{"compound": "titanium nitride", "method": "PBEsol", "volume of the conventional unit cell [Å³]": 74.40, "number of atoms in the cell": 8}
{"compound": "Na2Ag2PaTe4", "space_group": "C2/m, #12", "method": "r²SCAN+rVV10", "volume of the conventional unit cell [Å³]": 519.3, "number of formula units Z": 2}
{"compound": "ordered PbSe0.5S0.5", "space_group": "P4/mmm, #123", "method": "r²SCAN+rVV10", "volume of the conventional unit cell (4 atoms) [Å³]": 110.2}
{"compound": "Cs2K2Mg4Sb3As", "space_group": "I4mm", "method": "HSE06", "volume of the conventional unit cell [Å³]": 809.2, "number of formula units Z": 2, "volume per atom [Å³]": 33.72}
{"compound": "LiYI2Br2", "space_group": "P2/m, #10", "method": "PET-MAD-S 1.6+D3(BJ) (machine-learned potential)", "volume of the conventional unit cell (6 atoms) [Å³]": 197.2}
{"compound": "Si8Ge3C", "space_group": "Pm", "method": "GFN1-xTB (tight binding)", "volume of the conventional unit cell (12 atoms) [Å³]": 239.8, "volume per atom [Å³]": 19.99}
{"compound": "LaZnAlP2O", "space_group": "P63mc, #186", "method": "HSE06", "volume of the conventional unit cell (12 atoms) [Å³]": 232.4, "volume per atom [Å³]": 19.37}
{"compound": "Fe2Ni", "space_group": "P-3m1", "method": "MACE-MPA-0 (machine-learned potential)", "volume of the conventional unit cell (Z = 1) [Å³]": 34.93}
{"compound": "Ga6N3PAs2", "space_group": "P31m, #157", "method": "PET-OMAD-S (machine-learned potential)", "volume of the conventional unit cell [Å³]": 194.9, "number of atoms in the cell": 12}
{"compound": "SrLi2Pt", "space_group": "Cmcm, #63", "method": "HSE06", "volume of the conventional unit cell [Å³]": 367.1, "number of formula units Z": 4}
{"compound": "Fr3As", "space_group": "P63/mmc", "method": "r²SCAN", "volume of the conventional unit cell (Z = 2) [Å³]": 422.6}
{"compound": "In2NAs", "space_group": "R3m", "method": "MACE-MPA-0 (machine-learned potential)", "volume of the conventional unit cell (hexagonal axes) [Å³]": 536.2, "number of formula units Z": 6}
{"compound": "Ru4PtGa5", "space_group": "P4/mmm, #123", "method": "r²SCAN+SOC", "volume of the conventional unit cell [Å³]": 137.0, "number of atoms in the cell": 10}
{"compound": "Co3Cu", "space_group": "P63/mmc", "method": "TPSS", "volume of the conventional unit cell [Å³]": 86.50, "number of formula units Z": 2}
{"compound": "GaAlAsP", "space_group": "I212121, #24", "method": "GFN1-xTB (tight binding)", "volume of the conventional unit cell [Å³]": 355.2, "number of formula units Z": 4, "volume per atom [Å³]": 22.20}
{"compound": "ZrTa2C", "space_group": "Cmmm", "method": "r²SCAN", "volume of the conventional unit cell [Å³]": 130.3, "number of atoms in the cell": 8}
{"compound": "CaSn4Se5", "space_group": "R-3m, #166", "method": "PBEsol", "volume of the conventional unit cell (hexagonal axes) [Å³]": 793.1, "number of atoms in the cell": 30}
{"compound": "PbCu3O4", "space_group": "Pc, #7", "method": "SevenNet-0 (machine-learned potential)", "remark": "doubtful: it relaxed to a cell whose proportions differ from the given one's by over 8%", "volume of the conventional unit cell (Z = 2) [Å³]": 214.9, "volume per atom [Å³]": 13.43}
{"compound": "Rb2NaCaF6", "space_group": "Fm-3m", "method": "HISS", "volume of the conventional unit cell (40 atoms) [Å³]": 708.5}
{"compound": "HfNbTa6Si8", "space_group": "Amm2, #38", "method": "PET-OMat-S (machine-learned potential)", "volume of the conventional unit cell [Å³]": 522.3, "number of atoms in the cell": 32}
{"compound": "Ga4B2As5Sb", "space_group": "P3m1, #156", "method": "r²SCAN", "volume of the conventional unit cell [Å³]": 245.2, "number of atoms in the cell": 12, "volume per atom [Å³]": 20.44}
{"compound": "hafnium germanate", "space_group": "I41/a, #88", "method": "revPBE+D3", "volume of the conventional unit cell [Å³]": 251.8, "number of formula units Z": 4}
{"compound": "BaMgAg2Ta2O8", "space_group": "P-3, #147", "method": "N12", "volume of the conventional unit cell [Å³]": 202.0, "number of formula units Z": 1}
{"compound": "Tl4Au4Se2TeS", "space_group": "Imm2, #44", "method": "LDA", "volume of the conventional unit cell [Å³]": 631.0, "number of formula units Z": 2, "volume per atom [Å³]": 26.29}